Calculated properties

BEEF-vdW gives Au$_4$Er in #87 (remark: doubtful: it includes the strain energy of another functional's geometry) an enthalpy of formation of -0.5 eV/atom.

vdW-DF predicts that WYN$_2$ (001) in #62 (5.2 Å film) has a vacuum work function of 4.1 eV.